First-principles data

Pd7Bi2SbAs2 (No. 139) / DFT (r2SCAN) / ħω_p (intraband, unscreened): 4.57 eV / lowest principal unscreened plasma frequency: 1.80 eV / lowest plasmon frequency: 14.32 eV / −Re(ε)/Im(ε) at a wavelength of 633 nm: 0.52 / αs (opaque sample): 32 % / daylight transmittance of a 10 nm film: 21 %
(110) Ag3Cu7 surface (No. 99), 7.7-Å-thick slab / r²SCAN+SOC (remark: doubtful: it includes the strain energy of another functional's geometry) / surface energy γ: 1.38 J m⁻²